Os₂BeSi (P4/mmm) by r2SCAN => unit-cell volume 46.96 Å³, number of atoms in the cell 4, volume per atom 11.74 Å³